Simulation summary

According to r2SCAN, PPt$_{2}$ in Cmc2$_{1}$, no. 36 (remark: metallic, and in good metals electrons carry most of the heat) has a Pugh ratio (K/G) of 3.24, a v$_{l}$ of 4.00 km s⁻¹, a sound velocity v$_{T}$ (shear mode) of 1.87 km s⁻¹, a Debye velocity of 2.11 km s⁻¹, a Debye temp. of 252 K and a lower limit of lattice thermal conductivity of 0.70 W m-1 K-1.
According to r2SCAN, CFe$_{6}$N$_{2}$ in C2/m, no. 12 (remark: metallic, and in good metals electrons carry most of the heat) has a Pugh ratio (K/G) of 1.79, a v$_{l}$ of 6.39 km s⁻¹, a sound velocity v$_{T}$ (shear mode) of 3.62 km s⁻¹, a Debye velocity of 4.02 km s⁻¹, a Debye temp. of 556 K and a lower limit of lattice thermal conductivity of 1.6 W m-1 K-1.